Calculated properties

1. AuBrCl in P21/c: r2SCAN+rVV10 distance to the convex hull 38 meV/atom, crystal binding energy relative to isolated atoms 2.45 eV per atom, density of states at the Fermi energy 0.27 per eV per atom, γ_band 1.92 mJ/(mol K²), ρ_calc 6.81 g cm⁻³, formation energy with SOC -0.244 eV per atom
2. Au4Ba2CuGa3 in P-4m2: r²SCAN distance to the convex hull 44 meV/atom, crystal binding energy relative to isolated atoms 3.57 eV per atom, density of states at the Fermi energy 0.53 per eV per atom, γ_band 12.5 mJ/(mol K²), ρ_calc 9.86 g cm⁻³, formation energy with SOC -0.563 eV per atom
3. CoFePtV in Pmmm: r²SCAN distance to the convex hull 130 meV/atom, crystal binding energy relative to isolated atoms 5.25 eV per atom, density of states at the Fermi energy 0.53 per eV per atom, γ_band 4.96 mJ/(mol K²), ρ_calc 11.67 g cm⁻³, formation energy with SOC -0.316 eV per atom
4. AgCuAsS4 in I-4: r²SCAN distance to the convex hull 91 meV/atom, crystal binding energy relative to isolated atoms 3.17 eV per atom, density of states at the Fermi energy 0.61 per eV per atom, γ_band 10.08 mJ/(mol K²), ρ_calc 3.94 g cm⁻³